{"compound": "LuFe4Al8", "space_group": "I4/mmm", "method": "r²SCAN", "reflectance (450 nm) [%]": 47, "reflectance (550 nm) [%]": 47, "reflectance (633 nm) [%]": 52, "reflectance (650 nm) [%]": 52}
{"compound": "NiGeP3", "space_group": "Cc", "method": "r²SCAN", "reflectance (450 nm) [%]": 42, "reflectance (550 nm) [%]": 46, "reflectance (633 nm) [%]": 45, "reflectance (650 nm) [%]": 44}
{"compound": "HfZrMo4", "space_group": "F-43m", "method": "r²SCAN", "reflectance (450 nm) [%]": 62, "reflectance (550 nm) [%]": 65, "reflectance (633 nm) [%]": 64, "reflectance (650 nm) [%]": 64}
{"compound": "LaAg2Au2", "space_group": "I4/mmm", "method": "r²SCAN", "reflectance (450 nm) [%]": 45, "reflectance (550 nm) [%]": 57, "reflectance (633 nm) [%]": 58, "reflectance (650 nm) [%]": 56}
{"compound": "Rh5Ga2Al", "space_group": "Pbam", "method": "r²SCAN", "reflectance (450 nm) [%]": 60, "reflectance (550 nm) [%]": 63, "reflectance (633 nm) [%]": 62, "reflectance (650 nm) [%]": 62}
{"compound": "La3Pt2Cu2Ge4", "space_group": "Immm", "method": "r²SCAN", "reflectance (450 nm) [%]": 38, "reflectance (550 nm) [%]": 44, "reflectance (633 nm) [%]": 43, "reflectance (650 nm) [%]": 43}
{"compound": "CaPt5Sn2", "space_group": "Immm", "method": "r²SCAN", "reflectance (450 nm) [%]": 56, "reflectance (550 nm) [%]": 62, "reflectance (633 nm) [%]": 61, "reflectance (650 nm) [%]": 61}
{"compound": "LaAuAsO", "space_group": "P4/nmm", "method": "r²SCAN", "reflectance (450 nm) [%]": 40, "reflectance (550 nm) [%]": 28, "reflectance (633 nm) [%]": 20, "reflectance (650 nm) [%]": 19}
{"compound": "Au4Ga", "space_group": "Cmmm", "method": "r²SCAN", "reflectance (450 nm) [%]": 60, "reflectance (550 nm) [%]": 78, "reflectance (633 nm) [%]": 83, "reflectance (650 nm) [%]": 84}
{"compound": "CaZnBi", "space_group": "C2/m", "method": "r2SCAN+rVV10", "reflectance (450 nm) [%]": 53, "reflectance (550 nm) [%]": 49, "reflectance (633 nm) [%]": 47, "reflectance (650 nm) [%]": 47}
{"compound": "Sc2AuSi", "space_group": "Amm2", "method": "r²SCAN", "reflectance (450 nm) [%]": 41, "reflectance (550 nm) [%]": 55, "reflectance (633 nm) [%]": 52, "reflectance (650 nm) [%]": 51}
{"compound": "V3Mo2Pd", "space_group": "P4/mmm", "method": "r²SCAN", "reflectance (450 nm) [%]": 56, "reflectance (550 nm) [%]": 62, "reflectance (633 nm) [%]": 67, "reflectance (650 nm) [%]": 68}